crystal; space group; theory; result
Na3Tl3HgBr8; R-3m; r2SCAN+rVV10; "mean Bader basin volume (Na) 9.6 Å³; mean Bader basin volume (Tl) 32.5 Å³; mean Bader basin volume (Hg) 21.4 Å³; mean Bader basin volume (Br) 39.2 Å³"
LiNb10O18; P2_1/c; r2SCAN; "mean Bader basin volume (Li) 5.1 Å³; mean Bader basin volume (Nb) 10.9 Å³; mean Bader basin volume (O) 13.4 Å³"
Sr2Fe3Sb(PO4)6; R3; r2SCAN+U; "mean Bader basin volume (Sr) 18.6 Å³; mean Bader basin volume (Fe) 7.5 Å³; mean Bader basin volume (Sb) 8.7 Å³; mean Bader basin volume (P) 2.8 Å³; mean Bader basin volume (O) 15.6 Å³"
EuNi5P3; Cmcm; r2SCAN; "mean Bader basin volume (Eu) 17.8 Å³; mean Bader basin volume (Ni) 11.0 Å³; mean Bader basin volume (P) 15.3 Å³"
Pd2Cu2AgAu2; C2/m; r2SCAN; "mean Bader basin volume (Pd) 15.8 Å³; mean Bader basin volume (Cu) 11.3 Å³; mean Bader basin volume (Ag) 15.1 Å³; mean Bader basin volume (Au) 18.0 Å³"
Ti3NiAl2C; Fd-3m; r2SCAN; "mean Bader basin volume (Ti) 10.5 Å³; mean Bader basin volume (Ni) 24.5 Å³; mean Bader basin volume (Al) 11.4 Å³; mean Bader basin volume (C) 14.1 Å³"
Ca2NiB10; Pbam; r2SCAN; "mean Bader basin volume (Ca) 12.2 Å³; mean Bader basin volume (Ni) 11.5 Å³; mean Bader basin volume (B) 9.4 Å³"
BaAg2P2; I4/mmm; r2SCAN; "mean Bader basin volume (Ba) 24.5 Å³; mean Bader basin volume (Ag) 19.5 Å³; mean Bader basin volume (P) 21.7 Å³"
CaV4O8; C2/m; r2SCAN+U; "mean Bader basin volume (Ca) 13.2 Å³; mean Bader basin volume (V) 7.3 Å³; mean Bader basin volume (O) 14.9 Å³"
Yb2SiO4(CO3); P-1; r2SCAN; "mean Bader basin volume (Yb) 12.0 Å³; mean Bader basin volume (Si) 2.8 Å³; mean Bader basin volume (C) 2.7 Å³; mean Bader basin volume (O) 13.2 Å³"
RbKZnH4; Cmcm; r2SCAN; "mean Bader basin volume (Rb) 29.1 Å³; mean Bader basin volume (K) 23.4 Å³; mean Bader basin volume (Zn) 18.6 Å³; mean Bader basin volume (H) 14.2 Å³"
ordered W0.75Mo2.25Ge; Pm; r2SCAN; "mean Bader basin volume (W) 16.0 Å³; mean Bader basin volume (Mo) 14.8 Å³; mean Bader basin volume (Ge) 15.1 Å³"